compound  symmetry  system  theory  peak p-type ZT at 600 K with the lattice thermal conductivity scaled from 300 K
chalcopyrite BeSiAs2  #122  -  derived from AMSET without the carriers' screening of phonons (r2SCAN's bands fitted to HSE06's, with spin-orbit coupling), and from the phonons' Boltzmann equation (r2SCAN)  0.0463
Bi1 N1 Sr3  #194  temperature: 600, bands: hse06, carriers: holes, doping: 19  derived from AMSET without the carriers' screening of phonons (r2SCAN's bands fitted to HSE06's, with spin-orbit coupling), and from the phonons' Boltzmann equation (r2SCAN+rVV10)  0.31